formula, space group, system, functional, result
Zr3Rh7Si4, C2/m, -, r²SCAN, nearest neighbours (Rh–Si) 2.34 Å; nearest neighbours (Zr–Si) 2.75 Å; nearest neighbours (Zr–Rh) 2.85 Å
tetragonal Bi2O2Se(103)/tetragonal AlInP2(100) [zincblende (110)], -, -, r2SCAN+rVV10 with HSE06 band edges, valence offset (film less substrate) -0.21 eV
rhombohedral Y6ZrO12 (10-11) surface, "R-3, No. 148", O termination above O and Y, r²SCAN, surface energy 1.3 J/m2
tetragonal InO, "I4/mmm, No. 139", electron transport, HSE06 + spin-orbit coupling, Seebeck coefficient at 300 K (doping 1e+18 per cm³) -284 μV/K; Seebeck coefficient at 300 K (doping 1e+19 per cm³) -114 μV/K; Seebeck coefficient at 300 K (doping 1e+20 per cm³) -29 μV/K
MoF6, P-31m, on the lattice of ReF6, HSE06+BSE, binding energy of the lowest direct exciton 3.825 eV; energy of the lowest bright exciton 2.697 eV
Ag2Mo2O5(SeO3)2, C2/c, -, r²SCAN, electron mass (along a) 5.1 m_e; electron mass (normal to the ab plane) 12 m_e; electron mass (along b) 19 m_e
PuHBr2, P63/mmc, -, HSE06, calculated band gap 3.1 eV
monoclinic Cs3NaV2Br9, "C2/m, No. 12", -, r2SCAN+U+rVV10, energy above hull 41 meV/atom; density 4.43 g/cm³
tetragonal TiPd3, "I4/mmm, No. 139", -, LDA, density of states within about 0.4 eV of the Fermi level 0.643 states/eV per atom
TbTl3, Pm-3m, -, r²SCAN, mean Bader basin volume (Tb) 19.6 Å³; mean Bader basin volume (Tl) 28.7 Å³
cubic Ti8CN7, "Fm-3m, No. 225", -, r²SCAN, energy of formation -1.8 eV/atom
Pm-3m HoTl(110) on I4/mmm Ba2HfS4(001), -, -, r2SCAN+rVV10, shortest distance across 2.59 Å; interface dipole 1.51 eV